Cu₂BeBr₄ (space group No. 121) / GGA-PBEsol / volume of the unit cell: 320.7 Å³ / number of atoms in the cell: 14
NaTl-type LiCd (space group Fd-3m) / GGA-PBEsol / cell volume (Z = 8): 289.1 Å³